Y6SnSb5 in #12
functional: r²SCAN+rVV10
volume-normalised absorption cross-section of a small spherical particle in water over 400–700 nm: 14 μm²/μm³
volume-normalised absorption cross-section of a small spherical particle in water over 700–1350 nm: 8.8 μm²/μm³

LaZrSb2 in #166
functional: r²SCAN+rVV10
volume-normalised absorption cross-section of a small spherical particle in water over 400–700 nm: 13 μm²/μm³
volume-normalised absorption cross-section of a small spherical particle in water over 700–1350 nm: 7.7 μm²/μm³

SrAgIn in #44
functional: r²SCAN
volume-normalised absorption cross-section of a small spherical particle in water over 400–700 nm: 25 μm²/μm³
volume-normalised absorption cross-section of a small spherical particle in water over 700–1350 nm: 4.5 μm²/μm³

La3Mg2Al7 in #166
functional: r²SCAN
volume-normalised absorption cross-section of a small spherical particle in water over 400–700 nm: 12 μm²/μm³
volume-normalised absorption cross-section of a small spherical particle in water over 700–1350 nm: 3.8 μm²/μm³

Ca2Au6Ga in #164
functional: r²SCAN
volume-normalised absorption cross-section of a small spherical particle in water over 400–700 nm: 25 μm²/μm³
volume-normalised absorption cross-section of a small spherical particle in water over 700–1350 nm: 3.4 μm²/μm³

Ba2CuOsO6 in #139
functional: r²SCAN+U
volume-normalised absorption cross-section of a small spherical particle in water over 400–700 nm: 6.3 μm²/μm³
volume-normalised absorption cross-section of a small spherical particle in water over 700–1350 nm: 0.72 μm²/μm³

Zr4O in #64
functional: r²SCAN
volume-normalised absorption cross-section of a small spherical particle in water over 400–700 nm: 15 μm²/μm³
volume-normalised absorption cross-section of a small spherical particle in water over 700–1350 nm: 4.3 μm²/μm³

ZrNiPt2 in #139
functional: r²SCAN
volume-normalised absorption cross-section of a small spherical particle in water over 400–700 nm: 8.5 μm²/μm³
volume-normalised absorption cross-section of a small spherical particle in water over 700–1350 nm: 5.0 μm²/μm³

Pd3PtGa in #62
functional: r²SCAN
volume-normalised absorption cross-section of a small spherical particle in water over 400–700 nm: 17 μm²/μm³
volume-normalised absorption cross-section of a small spherical particle in water over 700–1350 nm: 4.2 μm²/μm³

Sc6Rh5Sn in #71
functional: r²SCAN
volume-normalised absorption cross-section of a small spherical particle in water over 400–700 nm: 21 μm²/μm³
volume-normalised absorption cross-section of a small spherical particle in water over 700–1350 nm: 6.7 μm²/μm³

Zr4Al in #87
functional: r²SCAN
volume-normalised absorption cross-section of a small spherical particle in water over 400–700 nm: 14 μm²/μm³
volume-normalised absorption cross-section of a small spherical particle in water over 700–1350 nm: 4.2 μm²/μm³

Li2CdPb in #225
functional: r²SCAN
volume-normalised absorption cross-section of a small spherical particle in water over 400–700 nm: 9.1 μm²/μm³
volume-normalised absorption cross-section of a small spherical particle in water over 700–1350 nm: 4.2 μm²/μm³

VRh6Ir2 in #12
functional: r²SCAN
volume-normalised absorption cross-section of a small spherical particle in water over 400–700 nm: 6.6 μm²/μm³
volume-normalised absorption cross-section of a small spherical particle in water over 700–1350 nm: 1.8 μm²/μm³

Y2Pd7Al12 in #174
functional: r²SCAN
volume-normalised absorption cross-section of a small spherical particle in water over 400–700 nm: 16 μm²/μm³
volume-normalised absorption cross-section of a small spherical particle in water over 700–1350 nm: 5.2 μm²/μm³

MgPt6Ge in #123
functional: r²SCAN
volume-normalised absorption cross-section of a small spherical particle in water over 400–700 nm: 9.6 μm²/μm³
volume-normalised absorption cross-section of a small spherical particle in water over 700–1350 nm: 3.2 μm²/μm³

PuRu3C in #221
functional: r²SCAN
volume-normalised absorption cross-section of a small spherical particle in water over 400–700 nm: 9.9 μm²/μm³
volume-normalised absorption cross-section of a small spherical particle in water over 700–1350 nm: 5.3 μm²/μm³

Ba2Rh3AuSn4 in #115
functional: r²SCAN
volume-normalised absorption cross-section of a small spherical particle in water over 400–700 nm: 30 μm²/μm³
volume-normalised absorption cross-section of a small spherical particle in water over 700–1350 nm: 6.7 μm²/μm³

Pt2Si in I4/mmm
functional: r²SCAN
volume-normalised absorption cross-section of a small spherical particle in water over 400–700 nm: 20 μm²/μm³
volume-normalised absorption cross-section of a small spherical particle in water over 700–1350 nm: 4.4 μm²/μm³

ZrAg4Zn5 in #123
functional: r²SCAN
volume-normalised absorption cross-section of a small spherical particle in water over 400–700 nm: 22 μm²/μm³
volume-normalised absorption cross-section of a small spherical particle in water over 700–1350 nm: 2.1 μm²/μm³

Mg2Ni3Ga in R-3m
functional: r²SCAN
volume-normalised absorption cross-section of a small spherical particle in water over 400–700 nm: 22 μm²/μm³
volume-normalised absorption cross-section of a small spherical particle in water over 700–1350 nm: 3.8 μm²/μm³

Cu8In3Sn in #156
functional: r²SCAN
volume-normalised absorption cross-section of a small spherical particle in water over 400–700 nm: 12 μm²/μm³
volume-normalised absorption cross-section of a small spherical particle in water over 700–1350 nm: 2.2 μm²/μm³

ZrNi2Si2 in I4/mmm
functional: r²SCAN
volume-normalised absorption cross-section of a small spherical particle in water over 400–700 nm: 15 μm²/μm³
volume-normalised absorption cross-section of a small spherical particle in water over 700–1350 nm: 8.7 μm²/μm³

Y5Mg4Ru in #123
functional: r²SCAN
volume-normalised absorption cross-section of a small spherical particle in water over 400–700 nm: 20 μm²/μm³
volume-normalised absorption cross-section of a small spherical particle in water over 700–1350 nm: 7.3 μm²/μm³

La3Rh7Cu2 in #166
functional: r²SCAN
volume-normalised absorption cross-section of a small spherical particle in water over 400–700 nm: 13 μm²/μm³
volume-normalised absorption cross-section of a small spherical particle in water over 700–1350 nm: 3.5 μm²/μm³

Y3Au2Si4 in C2/m
functional: r²SCAN
volume-normalised absorption cross-section of a small spherical particle in water over 400–700 nm: 16 μm²/μm³
volume-normalised absorption cross-section of a small spherical particle in water over 700–1350 nm: 6.5 μm²/μm³

MgPt in #221
functional: r²SCAN
volume-normalised absorption cross-section of a small spherical particle in water over 400–700 nm: 20 μm²/μm³
volume-normalised absorption cross-section of a small spherical particle in water over 700–1350 nm: 3.9 μm²/μm³

La6Rh2IrN in #146
functional: r²SCAN
volume-normalised absorption cross-section of a small spherical particle in water over 400–700 nm: 14 μm²/μm³
volume-normalised absorption cross-section of a small spherical particle in water over 700–1350 nm: 6.6 μm²/μm³

PdCu4Ga in #164
functional: r²SCAN
volume-normalised absorption cross-section of a small spherical particle in water over 400–700 nm: 30 μm²/μm³
volume-normalised absorption cross-section of a small spherical particle in water over 700–1350 nm: 2.3 μm²/μm³

Sc4SeS2 in #166
functional: r²SCAN
volume-normalised absorption cross-section of a small spherical particle in water over 400–700 nm: 31 μm²/μm³
volume-normalised absorption cross-section of a small spherical particle in water over 700–1350 nm: 7.2 μm²/μm³

Mg4NiPtIn2 in #187
functional: r²SCAN
volume-normalised absorption cross-section of a small spherical particle in water over 400–700 nm: 17 μm²/μm³
volume-normalised absorption cross-section of a small spherical particle in water over 700–1350 nm: 5.8 μm²/μm³

CaAgSn2 in #139
functional: r²SCAN
volume-normalised absorption cross-section of a small spherical particle in water over 400–700 nm: 13 μm²/μm³
volume-normalised absorption cross-section of a small spherical particle in water over 700–1350 nm: 2.4 μm²/μm³

Ca4MgIn in C2/m
functional: r²SCAN
volume-normalised absorption cross-section of a small spherical particle in water over 400–700 nm: 47 μm²/μm³
volume-normalised absorption cross-section of a small spherical particle in water over 700–1350 nm: 4.6 μm²/μm³